Computed values

V2PdAuS4 [P312, No. 149] by CHGNet 0.3.0 (machine-learned potential) → unit cell volume 396.1 Å³, number of formula units Z 3